First-principles data

r²SCAN run on RhNiLa4 (space group P21/m, No. 11) finished: ωp = 3.09 eV, Fermi-surface rms average of vF = 3.11 ×10⁵ m/s, ρ0 × λ = 17.3 ×10⁻¹⁶ Ω m², ħω_p,min = 2.66 eV, largest principal value of ωp = 3.51 eV, ρ0λ along the best axis = 13.8 ×10⁻¹⁶ Ω m²
r²SCAN run on Zn10MgSc (space group Pmmm, No. 47) finished: ωp = 4.94 eV, Fermi-surface rms average of vF = 7.14 ×10⁵ m/s, ρ0 × λ = 15.5 ×10⁻¹⁶ Ω m², ħω_p,min = 4.29 eV, largest principal value of ωp = 5.89 eV, ρ0λ along the best axis = 11.9 ×10⁻¹⁶ Ω m²
r²SCAN run on Pd5Sr2Sb3 (space group Ibam, No. 72) finished: ωp = 2.81 eV, Fermi-surface rms average of vF = 3.40 ×10⁵ m/s, ρ0 × λ = 22.7 ×10⁻¹⁶ Ω m², ħω_p,min = 2.36 eV, largest principal value of ωp = 3.05 eV, ρ0λ along the best axis = 18.8 ×10⁻¹⁶ Ω m²
r²SCAN run on Hf2GaN (space group R-3m) finished: ωp = 4.72 eV, Fermi-surface rms average of vF = 6.48 ×10⁵ m/s, ρ0 × λ = 15.1 ×10⁻¹⁶ Ω m², ħω_p,min = 4.41 eV, largest principal value of ωp = 4.87 eV, ρ0λ along the best axis = 14.8 ×10⁻¹⁶ Ω m²
r²SCAN run on PtPd9La3B2 (space group P-3m1, No. 164) finished: ωp = 2.74 eV, Fermi-surface rms average of vF = 4.01 ×10⁵ m/s, ρ0 × λ = 28.4 ×10⁻¹⁶ Ω m², ħω_p,min = 2.55 eV, largest principal value of ωp = 3.08 eV, ρ0λ along the best axis = 23.5 ×10⁻¹⁶ Ω m²
r²SCAN run on AuMn2Ti3 (space group P4/mmm, No. 123) finished: ωp = 3.90 eV, Fermi-surface rms average of vF = 3.35 ×10⁵ m/s, ρ0 × λ = 11.8 ×10⁻¹⁶ Ω m², ħω_p,min = 1.77 eV, largest principal value of ωp = 4.61 eV, ρ0λ along the best axis = 8.64 ×10⁻¹⁶ Ω m²
r²SCAN run on Ga3CoBa (space group Pm-3m, No. 221) finished: ωp = 1.82 eV, Fermi-surface rms average of vF = 3.56 ×10⁵ m/s, ρ0 × λ = 59.6 ×10⁻¹⁶ Ω m²
r²SCAN run on CuSmSi (space group P63/mmc, No. 194) finished: ωp = 2.83 eV, Fermi-surface rms average of vF = 3.48 ×10⁵ m/s, ρ0 × λ = 27.7 ×10⁻¹⁶ Ω m², ħω_p,min = 1.46 eV, largest principal value of ωp = 3.31 eV, ρ0λ along the best axis = 20.6 ×10⁻¹⁶ Ω m²
r²SCAN run on Au5Rh2Ba12 (space group C2/m, No. 12) finished: ωp = 1.52 eV, Fermi-surface rms average of vF = 2.49 ×10⁵ m/s, ρ0 × λ = 56.7 ×10⁻¹⁶ Ω m², ħω_p,min = 1.48 eV, largest principal value of ωp = 1.56 eV, ρ0λ along the best axis = 56.0 ×10⁻¹⁶ Ω m²
r²SCAN run on SnAu5Pd6 (space group Immm, No. 71) finished: ωp = 5.46 eV, Fermi-surface rms average of vF = 8.56 ×10⁵ m/s, ρ0 × λ = 14.6 ×10⁻¹⁶ Ω m², ħω_p,min = 5.18 eV, largest principal value of ωp = 5.96 eV, ρ0λ along the best axis = 12.4 ×10⁻¹⁶ Ω m²
r²SCAN run on ZnFe3B2 (space group C2/m, No. 12) finished: ωp = 2.47 eV, Fermi-surface rms average of vF = 2.27 ×10⁵ m/s, ρ0 × λ = 20.9 ×10⁻¹⁶ Ω m², ħω_p,min = 1.83 eV, largest principal value of ωp = 2.86 eV, ρ0λ along the best axis = 15.9 ×10⁻¹⁶ Ω m²
r²SCAN run on V2Ta2TiB6 (space group Cmmm, No. 65) finished: ωp = 3.84 eV, Fermi-surface rms average of vF = 4.81 ×10⁵ m/s, ρ0 × λ = 17.0 ×10⁻¹⁶ Ω m², ħω_p,min = 3.63 eV, largest principal value of ωp = 4.01 eV, ρ0λ along the best axis = 14.9 ×10⁻¹⁶ Ω m²
r²SCAN run on RuFeSrGe2 (space group I-4m2, No. 119) finished: ωp = 3.34 eV, Fermi-surface rms average of vF = 4.60 ×10⁵ m/s, ρ0 × λ = 21.4 ×10⁻¹⁶ Ω m², ħω_p,min = 3.11 eV, largest principal value of ωp = 3.45 eV, ρ0λ along the best axis = 18.4 ×10⁻¹⁶ Ω m²
r2SCAN+rVV10 run on BiPdLa (space group P63/mmc, No. 194) finished: ωp = 0.99 eV, Fermi-surface rms average of vF = 2.90 ×10⁵ m/s, ρ0 × λ = 181 ×10⁻¹⁶ Ω m², ħω_p,min = 0.60 eV, largest principal value of ωp = 1.13 eV, ρ0λ along the best axis = 144 ×10⁻¹⁶ Ω m²
r2SCAN+rVV10 run on La2ZnP (space group Cmcm) finished: ωp = 2.57 eV, Fermi-surface rms average of vF = 3.01 ×10⁵ m/s, ρ0 × λ = 24.9 ×10⁻¹⁶ Ω m², ħω_p,min = 1.04 eV, largest principal value of ωp = 3.12 eV, ρ0λ along the best axis = 17.8 ×10⁻¹⁶ Ω m²
r²SCAN run on HfSc7 (space group Fm-3m, No. 225) finished: ωp = 2.75 eV, Fermi-surface rms average of vF = 2.20 ×10⁵ m/s, ρ0 × λ = 15.4 ×10⁻¹⁶ Ω m², spin polarization of the current = -49 %
r²SCAN run on GaZnAuAg2 (space group P21/m, No. 11) finished: ωp = 6.71 eV, Fermi-surface rms average of vF = 10.1 ×10⁵ m/s, ρ0 × λ = 11.8 ×10⁻¹⁶ Ω m², ħω_p,min = 5.82 eV, largest principal value of ωp = 7.90 eV, ρ0λ along the best axis = 8.84 ×10⁻¹⁶ Ω m²
r²SCAN run on Ni2Ca3Ge2 (space group Pbcm, No. 57) finished: ωp = 2.18 eV, Fermi-surface rms average of vF = 3.17 ×10⁵ m/s, ρ0 × λ = 35.0 ×10⁻¹⁶ Ω m², ħω_p,min = 0.88 eV, largest principal value of ωp = 3.19 eV, ρ0λ along the best axis = 18.2 ×10⁻¹⁶ Ω m²
r²SCAN run on AlAg2Sr6 (space group Fmmm, No. 69) finished: ωp = 2.49 eV, Fermi-surface rms average of vF = 3.71 ×10⁵ m/s, ρ0 × λ = 32.7 ×10⁻¹⁶ Ω m², ħω_p,min = 1.90 eV, largest principal value of ωp = 3.35 eV, ρ0λ along the best axis = 20.1 ×10⁻¹⁶ Ω m²
r²SCAN run on Pt2SbAs (space group P3m1) finished: ωp = 6.39 eV, Fermi-surface rms average of vF = 9.54 ×10⁵ m/s, ρ0 × λ = 12.0 ×10⁻¹⁶ Ω m², ħω_p,min = 5.00 eV, largest principal value of ωp = 6.98 eV, ρ0λ along the best axis = 10.1 ×10⁻¹⁶ Ω m²
r²SCAN run on AuIr4La2As3 (space group P-4m2, No. 115) finished: ωp = 3.02 eV, Fermi-surface rms average of vF = 4.83 ×10⁵ m/s, ρ0 × λ = 26.6 ×10⁻¹⁶ Ω m², ħω_p,min = 2.31 eV, largest principal value of ωp = 3.31 eV, ρ0λ along the best axis = 21.8 ×10⁻¹⁶ Ω m²
r²SCAN run on Ag2NiLa8 (space group C2/m, No. 12) finished: ωp = 2.26 eV, Fermi-surface rms average of vF = 2.67 ×10⁵ m/s, ρ0 × λ = 27.8 ×10⁻¹⁶ Ω m², ħω_p,min = 1.99 eV, largest principal value of ωp = 2.62 eV, ρ0λ along the best axis = 22.3 ×10⁻¹⁶ Ω m²
r²SCAN run on Al5Ag12Ba2 (space group R-3m, No. 166) finished: ωp = 3.86 eV, Fermi-surface rms average of vF = 5.78 ×10⁵ m/s, ρ0 × λ = 21.1 ×10⁻¹⁶ Ω m², ħω_p,min = 3.72 eV, largest principal value of ωp = 4.13 eV, ρ0λ along the best axis = 19.7 ×10⁻¹⁶ Ω m²
r²SCAN run on MnScSi (space group P4/nmm, No. 129) finished: ωp = 1.75 eV, Fermi-surface rms average of vF = 1.66 ×10⁵ m/s, ρ0 × λ = 27.7 ×10⁻¹⁶ Ω m², ħω_p,min = 1.62 eV, largest principal value of ωp = 1.99 eV, ρ0λ along the best axis = 22.2 ×10⁻¹⁶ Ω m²